Simulation summary

Formula & Symmetry & Theory & Result \\
\hline
Gd2Ni3B6 & Cmmm & DFT (r2SCAN) & volume of the conventional unit cell (Z = 2) 234.3 Å³ \\
WMoBe₄ & P3̄m1, no. 164 & DFT (r2SCAN) & volume of the conventional unit cell 124.6 Å³; number of atoms in the cell 12 \\
Ta₃FeNi & Cmme, no. 67 & DFT-PBEsol & volume of the conventional unit cell 595.2 Å³; number of atoms in the cell 40; volume per atom 14.88 Å³ \\
Ge₂ZrSnO₆ & R3m, no. 160 & DFT-PBEsol & volume of the conventional unit cell (hexagonal axes, 30 atoms) 415.9 Å³ \\
Ti₃As & P4₂/n, no. 86 & DFT (r2SCAN) & volume of the conventional unit cell (Z = 8) 524.8 Å³ \\
BaCu₂As₂ & I4/mmm, no. 139 & DFT (r2SCAN) & volume of the conventional unit cell 208.4 Å³; number of formula units Z 2 \\
BaZr(BO₃)₂ & R3̄, no. 148 & r2SCAN+rVV10 & volume of the conventional unit cell (hexagonal axes, Z = 3) 388.5 Å³; volume per atom 12.95 Å³ \\
MgNi₃Zn₂ & P4/mmm, no. 123 & DFT (r2SCAN) & volume of the conventional unit cell (Z = 1) 73.56 Å³ \\